Within r2SCAN+rVV10 with HSE06 band edges, the rhombohedral gallium oxide (01-12)/indium niobate (010) heterojunction is found to have a valence band discontinuity ΔE_v (positive if higher in Ga2O3) of 0.65 eV and a conduction band discontinuity ΔE_c (positive if higher in Ga2O3) of 0.42 eV.